Computed values

Task: estimate the r2SCAN+U result for CoAsO4 (I41md, tetragonal).
Answer: S_vib(50 K) 1.2 J/(mol K), S_vib(100 K) 10.2 J/(mol K), S_vib(200 K) 42.0 J/(mol K), S_vib(298 K) 75.6 J/(mol K), S_vib(600 K) 157.8 J/(mol K) and S_vib(1000 K) 228.6 J/(mol K)

Q: What does PBEsol+DMFT give for a (110) slab of GaZnRhIr (F-43m, cubic) (4.2 Å thin film)?
A: The Sommerfeld parameter γ is 8.020 mJ/(mol K²).

Task: estimate the r2SCAN meta-GGA result for Sr2MgPt7P3 (I-4m2).
Answer: ΔE_hull 0.0 meV/atom, atomisation energy per atom 5.23 eV/atom, DOS(EF) 0.39 per eV per atom, band value of the electronic specific heat coefficient 12.0 mJ/(mol K²), crystal density 12.11 g/cm3 and formation enthalpy with spin-orbit coupling -0.949 eV/atom

Task: estimate the r2SCAN meta-GGA result for Ti2NiRh (P4/mmm).
Answer: ΔE_hull 58 meV/atom, atomisation energy per atom 5.43 eV/atom, DOS(EF) 0.98 per eV per atom, band value of the electronic specific heat coefficient 9.28 mJ/(mol K²) and crystal density 7.61 g/cm3

Task: estimate the r2SCAN meta-GGA result for the Au2Al crystal.
Answer: (V_compound − V_elements)/V_elements -3.06 %, ΔHf -92.04 kJ/mol, energy relative to the lowest-energy decomposition products -3.09 kJ/mol, E 102.600 GPa, incompressibility 136.8 GPa and modulus of elasticity in shear 37.3 GPa

Q: What does PBEsol+DMFT give for W2NbB6 (R-3m, rhombohedral)?
A: The Sommerfeld parameter γ is 7.047 mJ/(mol K²).

Q: What does r2SCAN meta-GGA give for LaRu4P12 (Im-3)?
A: The molar heat capacity at constant volume at 50 K is 39 J/(mol K), the molar heat capacity at constant volume at 100 K is 143 J/(mol K), the molar heat capacity at constant volume at 200 K is 298 J/(mol K), the molar heat capacity at constant volume at 298 K is 359 J/(mol K), the molar heat capacity at constant volume at 600 K is 406 J/(mol K) and the molar heat capacity at constant volume at 1000 K is 418 J/(mol K).

Q: What does r2SCAN meta-GGA give for Co2RaN2 (I4/mcm, tetragonal)?
A: The atomisation energy per atom is 4.40 eV/atom, the DOS(EF) is 0.21 per eV per atom, the band value of the electronic specific heat coefficient is 2.50 mJ/(mol K²), the crystal density is 7.14 g/cm3 and the formation enthalpy with spin-orbit coupling is -0.301 eV/atom.